Calculated properties

Within r2SCAN+rVV10, monoclinic NiGa₂S₄ (nickel gallium sulfide) (C2/m, #12) is found to have a conventional cell volume of 272.1 Å³ and a number of atoms in the cell of 14.
Within PBEsol, tetragonal GaN₄Sc₂Y (I4̄m2, #119) is found to have a cell volume of 187.9 Å³ and a number of atoms in the cell of 16.
Sr2NiCuSb2 (P-6m2) was studied in HISS+SOC, where its volume of the unit cell (6 atoms) equals 154.1 Å³ and its volume per atom equals 25.69 Å³.
FeNiAl2 (P4/mmm) was studied in r2SCAN+rVV10, where its unit cell volume (4 atoms) equals 46.02 Å³.
Within PBEsol+D3(BJ), monoclinic ordered Cd₀.₂₅Hg₀.₇₅F₂ (Pm, #6) is found to have a volume of the conventional unit cell of 149.8 Å³ and a number of atoms in the cell of 12.
Within r2SCAN, hexagonal Co₃Mn₂Y (P6/mmm, #191) is found to have a cell volume (6 atoms) of 89.64 Å³ and a volume per atom of 14.94 Å³.
Within r2SCAN, monoclinic CoGaLuO₄ (Cm, #8) is found to have a cell volume V (14 atoms) of 166.8 Å³.
Within r2SCAN+rVV10, rhombohedral ordered YTe₀.₅Se₀.₃₇₅S₀.₁₂₅ (R3̄m, #166) is found to have a unit cell volume (hexagonal axes, 48 atoms) of 1245 Å³.
Within PET-OMat-S (machine-learned potential), orthorhombic PtRu (Pmn2₁, #31) is found to have a volume of the conventional unit cell (8 atoms) of 117.8 Å³.
Within r2SCAN, trigonal HfNTi (P3m1, #156) is found to have a cell volume of 41.98 Å³ and a number of atoms in the cell of 3.
monoclinic Cl₆In₃Ti (P2₁/c, #14) was studied in r2SCAN+U+rVV10, where its cell volume V equals 544.2 Å³, its number of formula units Z equals 2 and its volume per atom equals 27.21 Å³.
orthorhombic K₂PdS₂ (Immm, #71) was studied in optB86b-vdW, where its unit cell volume equals 238.0 Å³ and its number of formula units Z equals 2.
orthorhombic BaCu₂O₃ (Cmmm, #65) was studied in PBEsol, where its volume of the conventional unit cell equals 175.6 Å³, its number of atoms in the cell equals 12 and its volume per atom equals 14.63 Å³.
Within PBE, Fe14CoNi (Cmmm) is found to have a unit cell volume of 369.3 Å³ and a number of formula units Z of 2.
Within r2SCAN, orthorhombic CsCmNb₂O₇ (Pmc2₁, #26) is found to have a conventional cell volume of 335.7 Å³ and a number of atoms in the cell of 22.
Within PBE, tetragonal Ge₂IrNiRu₂ (P4̄m2, #115) is found to have a cell volume of 85.48 Å³, a number of formula units Z of 1 and a volume per atom of 14.25 Å³.